Compound, Space group, System, Theory, Remark, Result
TiSnO4, I41md, interstitial O, r2SCAN with HSE06 band edges, further charges may be stable, zero phonon line (hole capture at charge -2) 2.06 eV; mean phonon energy (hole capture at charge -2) 46 meV; lower bound on the Huang Rhys factor (hole capture at charge -2) 27.7; classical barrier to nonradiative capture (hole capture at charge -2) 0.12 eV; emission peak if radiative (hole capture at charge -2) 0.79 eV
SrWON2, P1, "point defect C(O), position 1a, x/a = 0.25, y/b = 0.75, z/c = 0.27", r2SCAN with HSE06 band edges, -, zero phonon line (hole capture at charge -2) 0.92 eV; relaxation energy (hole capture at charge -2) 0.49 eV; mean phonon energy (hole capture at charge -2) 55 meV; lower bound on the Huang Rhys factor (hole capture at charge -2) 8.9; classical barrier to nonradiative capture (hole capture at charge -2) 0.09 eV
hexagonal BaAl2O4, P63, "point defect Ti(Al), 6c lattice site at (0.15, 0.33, 0.7) in reduced coordinates", r2SCAN with HSE06 band edges, -, zero phonon line (hole capture at charge 0) 4.91 eV; relaxation energy (hole capture at charge 0) 1.67 eV; mean phonon energy (hole capture at charge 0) 66 meV; lower bound on the Huang Rhys factor (hole capture at charge 0) 25.2; classical barrier to nonradiative capture (hole capture at charge 0) 1.58 eV; emission peak if radiative (hole capture at charge 0) 3.24 eV
Cd2GeSiP4, I-4, point defect V(P), r2SCAN with HSE06 band edges, -, zero phonon line (electron capture at charge 0) 1.22 eV; relaxation energy (electron capture at charge 0) 0.59 eV; mean phonon energy (electron capture at charge 0) 20 meV; classical barrier to nonradiative capture (electron capture at charge 0) 0.17 eV; emission peak if radiative (electron capture at charge 0) 0.63 eV; emission width at 300 K (electron capture at charge 0) 0.42 eV
CaMg(AsO4)F, C2/c, Mg vacancy, r2SCAN with HSE06 band edges, -, zero phonon line (electron capture at charge -1) 4.06 eV; relaxation energy (electron capture at charge -1) 1.63 eV; mean phonon energy (electron capture at charge -1) 61 meV; lower bound on the Huang Rhys factor (electron capture at charge -1) 26.9; classical barrier to nonradiative capture (electron capture at charge -1) 0.90 eV; emission peak if radiative (electron capture at charge -1) 2.43 eV
In3AlO6, R-3, interstitial O, r2SCAN with HSE06 band edges, further charges may be stable, zero phonon line (electron capture at charge +1) 2.29 eV; relaxation energy (electron capture at charge +1) 1.09 eV; mean phonon energy (electron capture at charge +1) 61 meV; lower bound on the Huang Rhys factor (electron capture at charge +1) 17.8; classical barrier to nonradiative capture (electron capture at charge +1) 0.33 eV; emission peak if radiative (electron capture at charge +1) 1.20 eV
alpha-AlF3, R-3c, Ti on Al's site, r2SCAN with HSE06 band edges, -, zero phonon line (hole capture at charge 0) 5.33 eV; relaxation energy (hole capture at charge 0) 1.62 eV; mean phonon energy (hole capture at charge 0) 81 meV; lower bound on the Huang Rhys factor (hole capture at charge 0) 19.9; emission peak if radiative (hole capture at charge 0) 3.71 eV
In3GaO6 (indium gallium oxide), Ia-3, point defect V(Ga), r2SCAN with HSE06 band edges, further charges may be stable, zero phonon line (electron capture at charge +1) 1.40 eV; relaxation energy (electron capture at charge +1) 1.60 eV; mean phonon energy (electron capture at charge +1) 73 meV; classical barrier to nonradiative capture (electron capture at charge +1) 0.01 eV